[r²SCAN] Al3 Ru4 Ti1 [Cmmm, no. 65]: volume of the unit cell (Z = 4) = 434.3 Å³, volume per atom = 13.57 Å³
[r²SCAN] Ba1 Ge4 Rh4 [I4/m, no. 87]: volume of the unit cell = 339.5 Å³, number of formula units Z = 2